First-principles data

Within r²SCAN+rVV10, CoTe2 [R-3m] is found to have a unit-cell volume (hexagonal axes, Z = 6) of 413.5 Å³. the Au-Sn compound Au₃Sn [Fm-3m, cubic] was studied in DFT-PBEsol, where its unit-cell volume equals 299.4 Å³ and its number of formula units Z equals 4. Within LAK, CaMg2H6 [P4/mmm] is found to have a unit-cell volume of 105.4 Å³ and a number of formula units Z of 1. Within DFT-r2SCAN, cesium gallium chromium nitride (Cs₃GaCrN₄) [Pnna, orthorhombic] is found to have a unit-cell volume of 772.9 Å³ and a number of atoms in the cell of 36. barium niobium oxide (Ba₂NbO₄) [I4/mmm, tetragonal] was studied in MACE-MPA-0 (machine-learned potential), where its unit-cell volume (14 atoms) equals 237.7 Å³. rubidium bismuth oxide (Rb₅BiO₅) [P1, triclinic] was studied in DFT-r2SCAN, where its unit-cell volume (Z = 1) equals 247.7 Å³ and its volume per atom equals 22.52 Å³. Within DFT-r2SCAN, cubic Mn3Ga [Fm-3m] (remark: doubtful) is found to have a unit-cell volume (Z = 4) of 233.4 Å³ and a volume per atom of 14.59 Å³. Cs₅At₂Cl₃ [C2/m, monoclinic] was studied in r²SCAN+rVV10, where its unit-cell volume equals 986.4 Å³ and its number of formula units Z equals 2. CoP3 [Im-3] was studied in r²SCAN+rVV10, where its unit-cell volume (32 atoms) equals 452.2 Å³ and its volume per atom equals 14.13 Å³. Within DFT (LDA), GeSc₂Te₄ [I-4m2, tetragonal] is found to have a unit-cell volume of 383.7 Å³, a number of atoms in the cell of 14 and a volume per atom of 27.41 Å³. Within DFT-PBEsol, cobalt iridium nickel silicide (CoIrNi₂Si₈) [R-3m, rhombohedral] is found to have a unit-cell volume (hexagonal axes, Z = 3) of 483.2 Å³. Within DFT-r2SCAN, the Ti-Fe compound Ti₃Fe₁₇ [I4/mcm, tetragonal] is found to have a unit-cell volume (80 atoms) of 1052 Å³.